Simulation summary

Task: estimate the r²SCAN result for Lu5Ge3O in I4/mcm.
Answer: hull distance 33 meV/atom, cohesive energy 5.43 eV/atom, DOS(E_F) 0.42 per eV per atom, unenhanced Sommerfeld coefficient γ 9.00 mJ/(mol K²) and density 9.77 g/cm³

Task: estimate the r²SCAN result for monoclinic CaAu₈Ga₂ in C2/m, No. 12.
Answer: hull distance 70 meV/atom, cohesive energy 3.46 eV/atom, DOS(E_F) 0.25 per eV per atom, unenhanced Sommerfeld coefficient γ 6.6 mJ/(mol K²), density 14.4 g/cm³ and ΔH_f (incl. SOC) -0.262 eV/atom

Q: What does r2SCAN+rVV10 give for monoclinic PdGeSe₄ in P2/m, No. 10?
A: The hull distance is 40 meV/atom, the cohesive energy is 3.49 eV/atom, the DOS(E_F) is 0.08 per eV per atom, the unenhanced Sommerfeld coefficient γ is 1.14 mJ/(mol K²) and the density is 6.07 g/cm³.

Task: estimate the r²SCAN result for hexagonal Mg₂Ni₃In₃ in P6₃/mcm, No. 193.
Answer: hull distance 79 meV/atom, cohesive energy 3.21 eV/atom, DOS(E_F) 0.32 per eV per atom, unenhanced Sommerfeld coefficient γ 6.08 mJ/(mol K²) and density 7.11 g/cm³

Q: What does r²SCAN give for Hf2ZnB2 in Cmmm?
A: The hull distance is 0.0 meV/atom, the cohesive energy is 6.06 eV/atom, the DOS(E_F) is 0.19 per eV per atom, the unenhanced Sommerfeld coefficient γ is 2.20 mJ/(mol K²), the density is 11.35 g/cm³ and the ΔH_f (incl. SOC) is -0.748 eV/atom.

Q: What does r²SCAN give for ScCuSi2 in Cmcm?
A: The hull distance is 88 meV/atom, the cohesive energy is 4.78 eV/atom, the DOS(E_F) is 0.18 per eV per atom, the unenhanced Sommerfeld coefficient γ is 1.76 mJ/(mol K²) and the density is 4.46 g/cm³.

Task: estimate the r2SCAN+rVV10 result for SrFeZnP in P4/nmm.
Answer: hull distance 186 meV/atom, cohesive energy 3.55 eV/atom, DOS(E_F) 0.48 per eV per atom, unenhanced Sommerfeld coefficient γ 4.48 mJ/(mol K²) and density 4.87 g/cm³

Task: estimate the r²SCAN result for tetragonal LaPdBeN in P4/nmm, No. 129.
Answer: hull distance 0.0 meV/atom, cohesive energy 5.30 eV/atom, DOS(E_F) 0.24 per eV per atom, unenhanced Sommerfeld coefficient γ 2.28 mJ/(mol K²) and density 7.31 g/cm³

Q: What does r²SCAN give for rhombohedral HfPd₁₂Au₆ in R-3, No. 148?
A: The hull distance is 0.0 meV/atom, the cohesive energy is 4.28 eV/atom, the DOS(E_F) is 0.39 per eV per atom, the unenhanced Sommerfeld coefficient γ is 17.5 mJ/(mol K²), the density is 14.49 g/cm³ and the ΔH_f (incl. SOC) is -0.285 eV/atom.

Q: What does r²SCAN give for monoclinic La₆Co₂Sn in C2/m, No. 12?
A: The hull distance is 79 meV/atom, the cohesive energy is 4.25 eV/atom, the DOS(E_F) is 0.73 per eV per atom, the unenhanced Sommerfeld coefficient γ is 15.57 mJ/(mol K²), the density is 6.81 g/cm³ and the ΔH_f (incl. SOC) is -0.216 eV/atom.

Task: estimate the r²SCAN result for rhombohedral Sc₄IrAu₂ in R-3m, No. 166.
Answer: hull distance 90 meV/atom, cohesive energy 5.08 eV/atom, DOS(E_F) 0.81 per eV per atom, unenhanced Sommerfeld coefficient γ 13.37 mJ/(mol K²), density 8.92 g/cm³ and ΔH_f (incl. SOC) -0.814 eV/atom

Task: estimate the r²SCAN result for SrMg3Cu2 in P6/mmm.
Answer: hull distance 88 meV/atom, cohesive energy 2.48 eV/atom, DOS(E_F) 0.49 per eV per atom, unenhanced Sommerfeld coefficient γ 6.96 mJ/(mol K²) and density 3.61 g/cm³

Task: estimate the r²SCAN result for monoclinic Y₄PdPSe₂ in P2/m, No. 10.
Answer: hull distance 78 meV/atom, cohesive energy 5.32 eV/atom, DOS(E_F) 0.52 per eV per atom, unenhanced Sommerfeld coefficient γ 9.84 mJ/(mol K²) and density 5.66 g/cm³

Task: estimate the r²SCAN result for tetragonal PrIrIn₅ in P4/mmm, No. 123 (remark: 4f levels left out).
Answer: hull distance 0.0 meV/atom, DOS(E_F) 0.27 per eV per atom, unenhanced Sommerfeld coefficient γ 4.48 mJ/(mol K²), density 9.06 g/cm³ and ΔH_f (incl. SOC) -0.528 eV/atom

Task: estimate the r2SCAN+rVV10 result for Sc2SbTe in P63/mmc.
Answer: hull distance 0.0 meV/atom, cohesive energy 4.72 eV/atom, DOS(E_F) 0.61 per eV per atom, unenhanced Sommerfeld coefficient γ 5.76 mJ/(mol K²), density 5.58 g/cm³ and ΔH_f (incl. SOC) -1.282 eV/atom

Task: estimate the r²SCAN result for orthorhombic CaCu₃Ga₅ in Cmcm, No. 63.
Answer: hull distance 89 meV/atom, cohesive energy 3.31 eV/atom, DOS(E_F) 0.28 per eV per atom, unenhanced Sommerfeld coefficient γ 5.85 mJ/(mol K²) and density 6.26 g/cm³

Task: estimate the r²SCAN result for orthorhombic ScZr₅ in Amm2, No. 38.
Answer: hull distance 21 meV/atom, cohesive energy 5.41 eV/atom, DOS(E_F) 0.70 per eV per atom, unenhanced Sommerfeld coefficient γ 9.84 mJ/(mol K²) and density 5.88 g/cm³

Task: estimate the r²SCAN result for orthorhombic WRh₂Pt in Amm2, No. 38.
Answer: hull distance 24 meV/atom, cohesive energy 6.40 eV/atom, DOS(E_F) 0.67 per eV per atom, unenhanced Sommerfeld coefficient γ 6.28 mJ/(mol K²), density 16.81 g/cm³ and ΔH_f (incl. SOC) -0.258 eV/atom

Q: What does r²SCAN give for tetragonal Y₂Pt₂Sn in P4/mbm, No. 127?
A: The hull distance is 44 meV/atom, the cohesive energy is 5.78 eV/atom, the DOS(E_F) is 0.44 per eV per atom, the unenhanced Sommerfeld coefficient γ is 5.25 mJ/(mol K²), the density is 10.39 g/cm³ and the ΔH_f (incl. SOC) is -1.177 eV/atom.

Q: What does r²SCAN give for SrPd5In7 in Imm2?
A: The hull distance is 64 meV/atom, the cohesive energy is 3.55 eV/atom, the DOS(E_F) is 0.44 per eV per atom, the unenhanced Sommerfeld coefficient γ is 13.5 mJ/(mol K²) and the density is 8.99 g/cm³.

Task: estimate the r2SCAN+U+rVV10 result for monoclinic GaVI₄ in P2/m, No. 10.
Answer: hull distance 68 meV/atom, DOS(E_F) 0.24 per eV per atom, unenhanced Sommerfeld coefficient γ 3.42 mJ/(mol K²), density 5.21 g/cm³ and ΔH_f (incl. SOC) -0.554 eV/atom

Task: estimate the r²SCAN result for tetragonal Hf₅AlPb₂ in I4/mcm, No. 140.
Answer: hull distance 0.0 meV/atom, cohesive energy 5.39 eV/atom, DOS(E_F) 0.78 per eV per atom, unenhanced Sommerfeld coefficient γ 14.64 mJ/(mol K²), density 12.87 g/cm³ and ΔH_f (incl. SOC) -0.273 eV/atom

Task: estimate the r²SCAN result for LaPtAl4 in Cmcm.
Answer: hull distance 33 meV/atom, cohesive energy 4.79 eV/atom, DOS(E_F) 0.33 per eV per atom, unenhanced Sommerfeld coefficient γ 4.62 mJ/(mol K²), density 6.25 g/cm³ and ΔH_f (incl. SOC) -0.789 eV/atom

Task: estimate the r²SCAN result for orthorhombic LaNi₆Ga₆ in Immm, No. 71.
Answer: hull distance 64 meV/atom, cohesive energy 4.18 eV/atom, DOS(E_F) 0.53 per eV per atom, unenhanced Sommerfeld coefficient γ 16.1 mJ/(mol K²) and density 8.36 g/cm³

Q: What does r²SCAN give for tetragonal Sc₂AgIn in P4/mmm, No. 123?
A: The hull distance is 22 meV/atom, the cohesive energy is 3.74 eV/atom, the DOS(E_F) is 0.77 per eV per atom, the unenhanced Sommerfeld coefficient γ is 7.28 mJ/(mol K²) and the density is 6.10 g/cm³.

Task: estimate the r²SCAN result for SrNiIrSn2 in P4/nmm.
Answer: hull distance 22 meV/atom, cohesive energy 4.48 eV/atom, DOS(E_F) 0.58 per eV per atom, unenhanced Sommerfeld coefficient γ 6.85 mJ/(mol K²), density 8.80 g/cm³ and ΔH_f (incl. SOC) -0.454 eV/atom

Task: estimate the r2SCAN+rVV10 result for cubic Au₃HfTe₄ in P-43m, No. 215.
Answer: hull distance 63 meV/atom, cohesive energy 3.86 eV/atom, DOS(E_F) 0.44 per eV per atom, unenhanced Sommerfeld coefficient γ 8.24 mJ/(mol K²), density 9.13 g/cm³ and ΔH_f (incl. SOC) -0.349 eV/atom

Task: estimate the r²SCAN result for tetragonal AgMgSe₂ in P4/mmm, No. 123.
Answer: hull distance 31 meV/atom, cohesive energy 3.17 eV/atom, DOS(E_F) 0.29 per eV per atom, unenhanced Sommerfeld coefficient γ 2.76 mJ/(mol K²) and density 5.86 g/cm³

Task: estimate the r²SCAN result for tetragonal Zr₈Sb in I4/mmm, No. 139.
Answer: hull distance 71 meV/atom, cohesive energy 5.53 eV/atom, DOS(E_F) 0.96 per eV per atom, unenhanced Sommerfeld coefficient γ 20.43 mJ/(mol K²), density 6.88 g/cm³ and ΔH_f (incl. SOC) -0.185 eV/atom

Task: estimate the r²SCAN result for tetragonal Sc₃Pd₁₂Al in P4/mmm, No. 123.
Answer: hull distance 11 meV/atom, cohesive energy 4.86 eV/atom, DOS(E_F) 0.63 per eV per atom, unenhanced Sommerfeld coefficient γ 23.7 mJ/(mol K²) and density 9.70 g/cm³

Q: What does r²SCAN give for Th2OsAg in P21/m?
A: The hull distance is 4 meV/atom, the cohesive energy is 6.01 eV/atom, the DOS(E_F) is 0.61 per eV per atom, the unenhanced Sommerfeld coefficient γ is 5.76 mJ/(mol K²), the density is 12.46 g/cm³ and the ΔH_f (incl. SOC) is -0.289 eV/atom.

Task: estimate the r²SCAN result for Sr3Rh4As4 in I-43m.
Answer: hull distance 80 meV/atom, cohesive energy 4.38 eV/atom, DOS(E_F) 0.84 per eV per atom, unenhanced Sommerfeld coefficient γ 21.7 mJ/(mol K²) and density 7.03 g/cm³